Formula	Space group	Theory	Remark	Result
BiAs3Te6	P21/m	r²SCAN	-	volume of the conventional unit cell 676.3 Å³; number of formula units Z 2
CrP₄	C2/c, monoclinic	r²SCAN	-	unit cell volume (Z = 4) 297.6 Å³
MnTi₂(PO₄)₃	R3̄c, rhombohedral	r²SCAN+U	-	volume of the conventional unit cell (hexagonal axes) 1348 Å³; number of atoms in the cell 108
In₂GaAl₂Sb₅	R3m, rhombohedral	HSE12	-	unit-cell volume (hexagonal axes) 938.5 Å³; number of formula units Z 3
Zn₂(NH₂)F₃	Cm, monoclinic	HSE06	-	cell volume 201.6 Å³; number of formula units Z 2; volume per atom 12.60 Å³
Ba₂ScGeO₆	Fm3̄m, cubic	r²SCAN	-	unit cell volume (40 atoms) 526.4 Å³; volume per atom 13.16 Å³
La2Pd6Sb	R-3m	r²SCAN	-	unit cell volume (hexagonal axes) 545.1 Å³; number of atoms in the cell 27
AgGaSn₂	P4/mmm, tetragonal	r²SCAN	-	cell volume V (4 atoms) 89.59 Å³
Tl₂Ni₂NpS₄	C2/m, monoclinic	r²SCAN	-	cell volume (Z = 2) 401.0 Å³; volume per atom 22.28 Å³
MgAgBi	P4/nmm, tetragonal	PBEsol	-	unit cell volume 138.5 Å³; number of formula units Z 2
NiRe₂O₆	P4₂/mnm, tetragonal	r²SCAN	-	cell volume 184.9 Å³; number of atoms in the cell 18
cubic perovskite BaSnO₃	-	r²SCAN, at 300 K with vibrations	-	cell volume V 71.35 Å³; number of atoms in the cell 5
PrSeCl	P4/nmm, tetragonal	PBEsol	-	unit cell volume (Z = 2) 139.2 Å³; volume per atom 23.20 Å³
ZnCu7	Fm-3m	PET-OMat-S (machine-learned potential)	-	unit cell volume (32 atoms) 386.0 Å³; volume per atom 12.06 Å³
PbSe	Cmcm, orthorhombic	GFN1-xTB (tight binding)	doubtful: it relaxed to a cell whose proportions differ from the given one's by over 8%	unit cell volume (Z = 4) 207.4 Å³
Cd₂AuAg₆Zn₃	C2/m, monoclinic	PBEsol	-	unit-cell volume (Z = 2) 396.2 Å³; volume per atom 16.51 Å³
ScCuAg₂	P4mm, tetragonal	r²SCAN+SOC	-	volume of the unit cell 68.10 Å³; number of atoms in the cell 4
Ru2N	R-3m	r²SCAN	-	cell volume (hexagonal axes) 99.32 Å³; number of formula units Z 3; volume per atom 11.04 Å³
Cu₂SnTeSe₂	Imm2, orthorhombic	r²SCAN	-	cell volume V 300.4 Å³; number of formula units Z 2
Lu2CrO6	I-42m	PBEsol	-	conventional cell volume 228.3 Å³; number of atoms in the cell 18; volume per atom 12.69 Å³
CdCl2-type NiCl₂	-	LDA	-	cell volume V (hexagonal axes, 9 atoms) 162.3 Å³; volume per atom 18.03 Å³
Sc6AuZn5	Cmmm	r²SCAN	-	unit cell volume 446.4 Å³; number of atoms in the cell 24
Ge6SSe4Te	P3m1	rSCAN	-	unit cell volume (12 atoms) 286.1 Å³
ThIr₂B₃	P6/mmm, hexagonal	r²SCAN	-	volume of the unit cell 79.92 Å³; number of atoms in the cell 6